First-principles data

compound & symmetry & system & theory & electronic DOS in a window of about ±0.4 eV centered on the Fermi energy [states/eV per atom] \\
\hline
HfRh$_4$Zn$_2$Si & P4/mmm & Al substituting for Si, 1 in every 4 substituted & PBEsol & 0.232 \\